orthorhombic Pb$_{2}$AgCaO$_{6}$ in Cmmm, orthorhombic
functional: r²SCAN
maximum local magnetic moment: 0.31 μ_B
magnetisation μ$_{0M}$: 0.00 T
spin polarization ratio at the Fermi energy (absolute value): 0.0 %
E(lowest non-FM order) − E(FM): -19.2 meV per magnetic atom